SnYSrSb3 [P-3m1, #164] by r²SCAN → unit-cell volume 1554 Å³, number of atoms in the cell 48
beta′-MoO3 [P21/c, #14] by PET-OMAD-S (machine-learned potential) → unit-cell volume (Z = 8) 431.7 Å³, volume per atom 13.49 Å³
NaIO2Cl2 [Cmcm, #63] by GGA-PBEsol → unit-cell volume 514.9 Å³, number of atoms in the cell 24
Ge3Si3N8 [Cc, #9] by PET-OMAD-S+D3(BJ) (machine-learned potential) → unit-cell volume 632.9 Å³, number of atoms in the cell 56
Pb2Cs2O3 [I213, #199] by r²SCAN → unit-cell volume (28 atoms) 759.6 Å³
CdInPSe [Pmn21] by r²SCAN → unit-cell volume 217.3 Å³, number of formula units Z 2
Hf3P2S3 [P-62m] by PET-MAD-S 1.6 (machine-learned potential) → unit-cell volume (8 atoms) 155.2 Å³
KV2O5 [C2/m] by r²SCAN → unit-cell volume 484.5 Å³, number of atoms in the cell 32